Calculated properties

When CaScNi2P2 [P-3m1, no. 164] is calculated with r²SCAN, the optical absorption per unit volume of a small spherical particle in water between 400 and 700 nm is 23 μm²/μm³ and the optical absorption per unit volume of a small spherical particle in water between 700 and 1350 nm is 7.7 μm²/μm³.
When FeNi12Rh5 [Cmmm, no. 65] is calculated with r²SCAN, the 3d-projected local density of states at the Fermi level per eV per iron atom is 0.40, the 3d-projected local density of states at the Fermi level per eV per nickel atom is 0.83 and the 4d-projected local density of states at the Fermi level per eV per rhodium atom is 0.80.